When VOF$_2$ (Cc) is calculated with DFT-r2SCAN, the magnetic moment is 0.00 μB/formula unit. We ran vdW-DF-cx on TcTe2 (C2/m) and found that its magnetic moment is 0.00 μB/formula unit. When LiZrCoPb (P4$_2$22) is calculated with HSE12 (remark: another spin order may be lower), the magnetic moment is 1.57 μB/formula unit. We ran r2SCAN+rVV10 on BaGaSn (P3m1) and found that its net magnetic moment per formula unit is 0.00 μB.